First-principles data

r2SCAN gives ScCrMn (space group I212121) a Sc 3d partial density of states at the Fermi level per eV per Sc atom of 0.57, a Cr 3d partial density of states at the Fermi level per eV per Cr atom of 0.22 and a Mn 3d partial density of states at the Fermi level per eV per Mn atom of 0.23. r2SCAN gives orthorhombic Nb₂Pt₃ (space group Immm, no. 71) a Nb 4d partial density of states at the Fermi level per eV per Nb atom of 0.84 and a Pt 5d partial density of states at the Fermi level per eV per Pt atom of 0.27. r2SCAN gives Sc2MgPt4In (space group P4/mmm) a Sc 3d partial density of states at the Fermi level per eV per Sc atom of 0.56, a Pt 5d partial density of states at the Fermi level per eV per Pt atom of 0.32, an In 5s partial density of states at the Fermi level per eV per In atom of 0.087 and an In 5p partial density of states at the Fermi level per eV per In atom of 0.37. r2SCAN gives cubic Hf₂MnRh (space group Fm3̄m, no. 225) a Hf 5d partial density of states at the Fermi level per eV per Hf atom of 0.17, a Mn 3d partial density of states at the Fermi level per eV per Mn atom of 0.21 and a Rh 4d partial density of states at the Fermi level per eV per Rh atom of 0.29. r2SCAN gives tetragonal Mn₂CoZn (space group P4mm, no. 99) a Mn 3d partial density of states at the Fermi level per eV per Mn atom of 0.31, a Co 3d partial density of states at the Fermi level per eV per Co atom of 0.32 and a Zn 3d partial density of states at the Fermi level per eV per Zn atom of 0.014. r2SCAN predicts that tetragonal Li₂Mn₂As₂H (space group I4/mmm, no. 139) has a Mn 3d partial density of states at the Fermi level per eV per Mn atom of 0.42, an As 4s partial density of states at the Fermi level per eV per As atom of 0.015, an As 4p partial density of states at the Fermi level per eV per As atom of 0.37 and a H 1s partial density of states at the Fermi level per eV per H atom of 0.047. r2SCAN gives tetragonal LaMnCuSi₂ (space group I4̄m2, no. 119) a La 5d partial density of states at the Fermi level per eV per La atom of 0.51, a La 4f partial density of states at the Fermi level per eV per La atom of 0.083, a Mn 3d partial density of states at the Fermi level per eV per Mn atom of 0.60, a Cu 3d partial density of states at the Fermi level per eV per Cu atom of 0.13 and a Si 3p partial density of states at the Fermi level per eV per Si atom of 0.25. r2SCAN predicts that tetragonal LaNiPdSb₂ (space group P4/nmm, no. 129) has a La 5d partial density of states at the Fermi level per eV per La atom of 0.33, a La 4f partial density of states at the Fermi level per eV per La atom of 0.090, a Ni 3d partial density of states at the Fermi level per eV per Ni atom of 0.33, a Pd 4d partial density of states at the Fermi level per eV per Pd atom of 0.26, a Sb 5s partial density of states at the Fermi level per eV per Sb atom of 0.026 and a Sb 5p partial density of states at the Fermi level per eV per Sb atom of 0.28. r2SCAN predicts that tetragonal Pu₅Si₃ (space group I4/mcm, no. 140) has a Pu 6d partial density of states at the Fermi level per eV per Pu atom of 0.19, a Pu 5f partial density of states at the Fermi level per eV per Pu atom of 1.42 and a Si 3p partial density of states at the Fermi level per eV per Si atom of 0.10. r2SCAN gives orthorhombic Nb₇B₆C₃ (space group Cmmm, no. 65) a Nb 4d partial density of states at the Fermi level per eV per Nb atom of 0.32, a B 2p partial density of states at the Fermi level per eV per B atom of 0.040 and a C 2p partial density of states at the Fermi level per eV per C atom of 0.087. r2SCAN predicts that monoclinic NiCo₂IrSe₈ (space group P2/m, no. 10) has a Ni 3d partial density of states at the Fermi level per eV per Ni atom of 0.26, a Co 3d partial density of states at the Fermi level per eV per Co atom of 0.42, an Ir 5d partial density of states at the Fermi level per eV per Ir atom of 0.18 and a Se 4p partial density of states at the Fermi level per eV per Se atom of 0.16. r2SCAN predicts that cubic Nb₆WGa (space group Pm3̄, no. 200) has a Nb 4d partial density of states at the Fermi level per eV per Nb atom of 0.67, a W 5d partial density of states at the Fermi level per eV per W atom of 0.72, a Ga 4s partial density of states at the Fermi level per eV per Ga atom of 0.024 and a Ga 4p partial density of states at the Fermi level per eV per Ga atom of 0.084. r2SCAN predicts that orthorhombic Sc₂CuSn₆ (space group Cmmm, no. 65) has a Sc 3d partial density of states at the Fermi level per eV per Sc atom of 0.50, a Cu 3d partial density of states at the Fermi level per eV per Cu atom of 0.057, a Sn 5s partial density of states at the Fermi level per eV per Sn atom of 0.048 and a Sn 5p partial density of states at the Fermi level per eV per Sn atom of 0.23. r2SCAN gives orthorhombic WMo₂Ru₅ (space group Fmm2, no. 42) a W 5d partial density of states at the Fermi level per eV per W atom of 0.52, a Mo 4d partial density of states at the Fermi level per eV per Mo atom of 0.62 and a Ru 4d partial density of states at the Fermi level per eV per Ru atom of 0.65. r2SCAN gives hexagonal Mg₁₅Cu (space group P6̄m2, no. 187) a Cu 3d partial density of states at the Fermi level per eV per Cu atom of 0.061. r2SCAN gives ZrVPd6 (space group P4/mmm) a Zr 4d partial density of states at the Fermi level per eV per Zr atom of 0.23, a V 3d partial density of states at the Fermi level per eV per V atom of 0.91 and a Pd 4d partial density of states at the Fermi level per eV per Pd atom of 0.084.